cubic Li4BrCl3 (space group P-43m)
functional: DFT (r2SCAN)
cell volume: 172.5 Å³
number of formula units Z: 1

orthorhombic Y4BSeS2 (space group Cmmm)
functional: hybrid DFT (HSE06)
cell volume (Z = 2): 342.7 Å³
volume per atom: 21.42 Å³

AgGaTe2 (space group P-4m2)
functional: r²SCAN+rVV10
cell volume: 120.7 Å³
number of atoms in the cell: 4
volume per atom: 30.17 Å³

rhombohedral Li2CdZnP2 (space group R3m)
functional: DFT (PBE)
cell volume (hexagonal axes, 18 atoms): 315.7 Å³

tetragonal Ti2MnIn (space group P4/mmm)
functional: DFT (r2SCAN)
cell volume: 127.9 Å³
number of atoms in the cell: 8
volume per atom: 15.99 Å³

SrLaMnSbO6 (space group P21)
functional: DFT (r2SCAN)
cell volume: 264.0 Å³
number of formula units Z: 2
volume per atom: 13.20 Å³

TaGe (space group Pnma)
functional: DFT (r2SCAN)
cell volume: 132.6 Å³
number of formula units Z: 4

tetragonal CaSnTe2 (space group P4/mmm)
functional: MS-PBEl
cell volume: 131.4 Å³
number of formula units Z: 1